Simulation summary

Formula & Space group & Method & States at the Fermi level [per eV per atom] \\
\hline
Sc$_4$GeC$_2$As & P-6m2 & DFT (r2SCAN) & 0.19 \\